DFT results

PBE0 run on CuSe3Br (Pmna) finished: G_iso = 9.87 GPa, effective isotropic Young modulus Y = 25.0 GPa, isotropic Poisson's ratio = 0.267, c11 = 65.2 GPa, c12 = 10.1 GPa, c13 = 16.2 GPa